Simulation summary

SnZr₂MoS₈ (No. 156) by GFN1-xTB (tight binding) (remark: doubtful: it relaxed to a cell whose proportions differ from the given one's by over 8%) => volume of the unit cell 233.7 Å³, number of atoms in the cell 12, volume per atom 19.47 Å³
Ti₃Ni₂Pd₂As₄ (No. 6) by DFT (r2SCAN) => unit cell volume 171.6 Å³, number of formula units Z 1
Rb2VF2Br4 (I4/mmm) by DFT-PBEsol => cell volume (18 atoms) 518.6 Å³
BaPCl (Cc) by DFT-PBEsol => unit cell volume 353.7 Å³, number of atoms in the cell 12
WB2 (R-3m) by MACE-MPA-0 (machine-learned potential) => volume of the conventional unit cell (hexagonal axes) 167.5 Å³, number of atoms in the cell 18
TiMo₃S₆Te₂ (No. 156) by HSE06+D3(BJ) => unit cell volume (12 atoms) 221.5 Å³
TiNbMo₃Al₃ (No. 25) by DFT-PBEsol => unit cell volume 123.6 Å³, number of formula units Z 1
Zn₃PSb (No. 25) by DFT-PBEsol => volume of the unit cell (5 atoms) 103.0 Å³
K₃SbBi₂O₉ (No. 123) by DFT (r2SCAN) => unit cell volume (15 atoms) 208.3 Å³
monoclinic dicopper tin trisulfide by DFT (LDA) => cell volume V (24 atoms) 454.4 Å³, volume per atom 18.93 Å³
TlRuCrO₆ (No. 162) by DFT-PBEsol (remark: doubtful) => unit cell volume (18 atoms) 210.5 Å³
ScRhAu₂ (No. 139) by DFT-PBEsol => unit cell volume 130.0 Å³, number of atoms in the cell 8
NaInTe (No. 63) by r2SCAN+rVV10 => volume of the conventional unit cell (Z = 4) 376.2 Å³
Sr₂ScWO₆ (No. 148) by r2SCAN+U => unit cell volume (hexagonal axes, 30 atoms) 388.2 Å³
Cu₃PtO₆ (No. 146) by DFT (r2SCAN) => volume of the unit cell (hexagonal axes, 30 atoms) 300.0 Å³
V₄WMo₄ (No. 139) by DFT (r2SCAN) => volume of the conventional unit cell 260.8 Å³, number of formula units Z 2
MgTi₂W (No. 123) by DFT (r2SCAN) => unit cell volume (4 atoms) 71.07 Å³
NaAuC₂ (No. 123) by DFT-PBEsol => conventional cell volume 71.66 Å³, number of formula units Z 1
YBi₃O₄Se₂ (No. 38) by DFT-PBEsol => unit-cell volume (20 atoms) 358.0 Å³
MgAl₂TiO₆ (No. 123) by DFT-PBEsol => volume of the unit cell (10 atoms) 93.06 Å³
PbHOBr (P63mc) by hybrid DFT (HSE06) => conventional cell volume (8 atoms) 163.9 Å³
Ga₂Al₂SbAs₃ (No. 8) by PET-OMat-S (machine-learned potential) => volume of the conventional unit cell 402.0 Å³, number of formula units Z 2, volume per atom 25.13 Å³
CoCuAl (Imma) by PET-OMat-S (machine-learned potential) => volume of the conventional unit cell (Z = 4) 151.8 Å³, volume per atom 12.65 Å³
TaFe₂As₃ (No. 31) by r2SCAN+rVV10 => volume of the conventional unit cell 1092 Å³, number of atoms in the cell 72
Al4TeSeS2 (Fmm2) by DFT (r2SCAN) => cell volume V (32 atoms) 798.8 Å³, volume per atom 24.96 Å³
CaMg₃S₄ (No. 31) by hybrid DFT (HSE06) => conventional cell volume 391.4 Å³, number of formula units Z 2
Eu₃Fe₆Ga₂ (No. 229) by PBE+U => volume of the conventional unit cell 767.4 Å³, number of atoms in the cell 44
Ba2Sc2(B2O5)(BO3)2 (P-1) by DFT (r2SCAN) => cell volume V (Z = 1) 236.0 Å³
CsKNa₂Te₂ (No. 164) by DFT (r2SCAN) => cell volume 226.5 Å³, number of atoms in the cell 6
Cs₃Cu₂FeF₉ (No. 123) by PBE+U => cell volume V (Z = 1) 259.6 Å³
Sr₂PdCuP₂ (No. 187) by DFT (r2SCAN) => conventional cell volume (Z = 1) 128.5 Å³
bismuth iron molybdate (No. 15) by DFT-PBEsol => unit cell volume (Z = 4) 978.5 Å³